According to r²SCAN, TiCuAl2 (P4/mmm) has a cell volume V of 57.76 Å³ and a number of formula units Z of 1.
At the r²SCAN level, tungsten phosphide (WP) (I41md, No. 109) shows a cell volume V of 346.8 Å³ and a number of formula units Z of 12.
According to r²SCAN+rVV10, LaP3O9 (C2221) has a cell volume V of 716.0 Å³ and a number of atoms in the cell of 52.
At the r²SCAN level, NiPtSi2 (Pmn21, No. 31) shows a cell volume V (8 atoms) of 108.8 Å³.
According to r²SCAN+rVV10, EuMg2Sb2 (P-3m1, No. 164) has a cell volume V (Z = 1) of 145.4 Å³.
According to vdW-DF-cx, As2CaSn2 (R-3m, No. 166) has a cell volume V (hexagonal axes) of 387.0 Å³ and a number of atoms in the cell of 15.
At the PBEsol level, In2AsSb (P-4m2) shows a cell volume V of 124.4 Å³ and a number of formula units Z of 1.
At the r²SCAN level, As2In3N (Imm2, No. 44) shows a cell volume V (12 atoms) of 281.4 Å³.
According to r²SCAN, titanium tin carbide MAX phase (P63/mmc, No. 194) has a cell volume V (Z = 2) of 119.0 Å³.
According to r²SCAN+rVV10, PdTe2Ti (P21/c, No. 14) has a cell volume V of 397.6 Å³ and a number of atoms in the cell of 16.
According to PBEsol, Al5SiSr4 (Amm2, No. 38) has a cell volume V (20 atoms) of 562.9 Å³.
According to PBEsol, MnPt2Sb (Fm-3m, No. 225) has a cell volume V (16 atoms) of 263.8 Å³ and a volume per atom of 16.49 Å³.
According to PET-OMAD-S (machine-learned potential), Hf3TiC4 (Pmmm) has a cell volume V of 93.72 Å³, a number of formula units Z of 1 and a volume per atom of 11.72 Å³.
At the PBE level, rock salt tantalum carbide shows a cell volume V (8 atoms) of 89.88 Å³.
At the PBE level, rock-salt ZrN (Fm-3m) shows a cell volume V (8 atoms) of 96.96 Å³.
At the EAM (force field) level, Co2FePd3 (Pmm2, No. 25) shows a cell volume V (Z = 1) of 79.24 Å³.
At the r²SCAN level, GeSi (Cm, No. 8) shows a cell volume V of 256.2 Å³ and a number of formula units Z of 6.
According to PBEsol, Hf3Ge3N4O6 (Amm2) has a cell volume V of 400.0 Å³ and a number of atoms in the cell of 32.
According to r²SCAN, TbRu2P2 (I4/mmm) has a cell volume V (10 atoms) of 155.9 Å³ and a volume per atom of 15.59 Å³.
According to HSE06, BaF6Os (R-3m, No. 166) has a cell volume V (hexagonal axes) of 362.5 Å³ and a number of atoms in the cell of 24.
At the r²SCAN+D3(BJ) level, AlMg2Sn (I4/mmm, No. 139) shows a cell volume V of 163.3 Å³, a number of formula units Z of 2 and a volume per atom of 20.41 Å³.
At the PET-OMAD-S (machine-learned potential) level, Li2RhIn (F-43m) shows a cell volume V of 241.3 Å³ and a number of formula units Z of 4.
At the vdW-DF-C09 level, CdO6Zn5 (P3m1, No. 156) shows a cell volume V (Z = 1) of 150.1 Å³.
At the PET-OMat-S (machine-learned potential) level, CIn2Ti4 (I41/amd, No. 141) shows a cell volume V (Z = 4) of 463.0 Å³ and a volume per atom of 16.54 Å³.
At the r²SCAN+D3(BJ) level, niobium diselenide (NbSe2) (P63/mmc, No. 194) shows a cell volume V of 259.9 Å³ and a number of atoms in the cell of 12.
At the r²SCAN+U level, Fe3Na7O10 (C2/m, No. 12) shows a cell volume V (Z = 2) of 437.2 Å³.
At the r²SCAN level, NiPtY2 (Pmc21, No. 26) shows a cell volume V of 169.4 Å³ and a number of formula units Z of 2.
According to r²SCAN+rVV10, BiSnTe (P3m1, No. 156) has a cell volume V (Z = 2) of 200.5 Å³ and a volume per atom of 33.41 Å³.
At the r²SCAN level, Bi3FeO7 (Imma, No. 74) shows a cell volume V (44 atoms) of 605.4 Å³.
At the r²SCAN+rVV10 level, FePdPt2 (P4/mmm, No. 123) (remark: not the ground state) shows a cell volume V of 57.37 Å³ and a number of atoms in the cell of 4.
At the r²SCAN level, Br3Cl2Cs2GeI (Cm, No. 8) shows a cell volume V of 644.3 Å³ and a number of formula units Z of 2.
At the LDA level, Au5HI4 (I4/mmm, No. 139) shows a cell volume V (Z = 2) of 571.4 Å³ and a volume per atom of 28.57 Å³.